Simulation summary

r2SCAN predicts that Cs5GdO4 in Cmc21 has a unit cell volume of 1180 Å³ and a number of atoms in the cell of 40. PET-OMat-S (machine-learned potential) gives In2GaAs2Sb in P3m1, #156 a unit cell volume (Z = 1) of 179.7 Å³.